beta-iron monoboride (space group Pnma); GGA-PBE; total spin moment 1.22 μB per formula unit
Cd2Fe3B (space group P4_132); r²SCAN; total magnetic moment per formula unit 7.27 μB
ZnSc11W12O48 (space group P1); r2SCAN+U (remark: the magnetic order is undecided); total spin moment 1.00 μB per formula unit
GaCu3O3 (space group P1); r²SCAN; M_tot per f.u. 0.29 μ_B
GaHgCuSe3 (space group C222_1); r²SCAN; total spin moment 0.00 μB per formula unit
Be2Mo5B4 (space group Cmmm); r²SCAN; net magnetic moment 0.00 μB per formula unit
HfGeTe3 (space group Pnma); r2SCAN+D4; total spin moment per formula unit 0.00 μB
orthorhombic potassium thioantimonate; r2SCAN+rVV10; total spin moment 0.00 μB per formula unit
GaAlMnTi (space group I4/mmm); GGA-PBEsol (remark: another spin order may be lower); total spin moment per formula unit 2.38 μB
Li2Ba3B12Se3 (space group P-4m2); r²SCAN; net magnetic moment 0.00 μB per formula unit
cesium hexafluorozirconate (space group Pnnm); r²SCAN; magnetic moment 0.00 μB per formula unit
GaNiCo2 (space group P4/mmm); LDA (remark: other calculations of this phase find no net moment); total magnetic moment 2.64 μB per formula unit
NdTl3S3 (space group P2_1/m); r2SCAN+rVV10 (remark: 4f moments left out); net magnetic moment 0.00 μB per formula unit
NaMo2O4 (space group I41/amd); GGA-PBE; total spin moment 0.00 μB/formula unit
Pt9NiHf2 (space group P4/mmm); r²SCAN; total spin moment per formula unit 0.00 μB
ZnPdCoZr2 (space group P2_1/m); r²SCAN; net moment 0.00 μB/formula unit